formula, symmetry, functional, result
rhombohedral Cu3Mo3AsS3, R-3, DFT-r2SCAN, "unit cell volume (hexagonal axes, Z = 6) 924.6 Å³"
trigonal CaSn2Te3, P-3m1, DFT-PBEsol, unit-cell volume (Z = 1) 188.7 Å³
orthorhombic ordered SnTe0.5Se0.5, Pmc2_1, r²SCAN+rVV10, unit cell volume 239.0 Å³; number of atoms in the cell 8
rhombohedral MgSn(CO3)2, R-3, DFT-r2SCAN, "unit cell volume (hexagonal axes, Z = 3) 342.3 Å³"